Calculated properties

1. Ag1 Rb1 Te2 (I4/mmm): r²SCAN+rVV10 unit cell volume 525.0 Å³, number of formula units Z 4, volume per atom 32.81 Å³
2. Pt1 Ru1 Ta2 (C2/m): PET-OMat-S (machine-learned potential) cell volume (Z = 4) 261.2 Å³, volume per atom 16.32 Å³
3. HfN (P63/mmc): r2SCAN meta-GGA unit cell volume 46.04 Å³, number of atoms in the cell 4, volume per atom 11.51 Å³
4. Cu1 Ge1 (Immm): r2SCAN meta-GGA unit cell volume (8 atoms) 123.4 Å³
5. Ca2 O4 Ti1 (Pbam): vdW-DF-cx volume of the conventional unit cell (Z = 2) 168.7 Å³, volume per atom 12.05 Å³
6. Ag1 In6 Se7 (R-3): DFT (PBEsol) unit-cell volume (hexagonal axes) 987.4 Å³, number of formula units Z 3
7. ZnPbPAs (R3m): r2SCAN meta-GGA cell volume (hexagonal axes, 12 atoms) 302.0 Å³
8. B2 Fe1 W2 (P4/mbm): r2SCAN meta-GGA unit cell volume 105.2 Å³, number of atoms in the cell 10, volume per atom 10.52 Å³
9. Y8Si7CO28 (Cm): r²SCAN0 volume of the unit cell (Z = 2) 1107 Å³, volume per atom 12.58 Å³
10. Au1 Cu1 Zr4 (Cmmm): r2SCAN meta-GGA conventional cell volume (Z = 2) 244.1 Å³
11. 1T-TiSe2 (P-3m1): DFT-LDA unit cell volume (Z = 1) 59.23 Å³
12. NaMgAs (P4/nmm): HSE06 hybrid DFT cell volume V (Z = 2) 137.2 Å³
13. Cu1 H2 In1 O2 (C2): DFT (PBEsol) unit-cell volume (Z = 2) 136.5 Å³
14. YInV2O8 (I-4m2): r2SCAN meta-GGA cell volume 306.4 Å³, number of atoms in the cell 24
15. NiAs-type TiS: PET-OMAD-S (machine-learned potential) volume of the unit cell (Z = 2) 57.01 Å³
16. In1 Ir2 Ti1 (P4/mmm): vdW-DF2 conventional cell volume (4 atoms) 69.46 Å³, volume per atom 17.36 Å³
17. ordered Mg0.4Cd0.6Te (R3m): PET-OMAD-S (machine-learned potential) unit cell volume (hexagonal axes) 1016 Å³, number of atoms in the cell 30, volume per atom 33.87 Å³
18. Si2 Ti1 Zr1 (Pmmm): r2SCAN meta-GGA unit cell volume 64.93 Å³, number of formula units Z 1
19. Ca1 Sn2 (P-3m1): optPBE-vdW unit cell volume (Z = 1) 93.07 Å³
20. Cd3 Mg2 S2 Se3 (R3m): PET-OMAD-S (machine-learned potential) unit-cell volume (hexagonal axes, 30 atoms) 777.1 Å³
21. Hg1 O8 Pt1 V2 (C2/m): r2SCAN meta-GGA unit cell volume 329.0 Å³, number of formula units Z 2
22. Na3Y2LuS6 (C2/m): DFT (PBEsol) conventional cell volume (24 atoms) 522.6 Å³
23. As1 Ba4 O8 Y1 (Cmmm): DFT-LDA unit cell volume (Z = 2) 434.3 Å³
24. SrZn2GaSi (Imm2): r2SCAN meta-GGA volume of the conventional unit cell (10 atoms) 194.9 Å³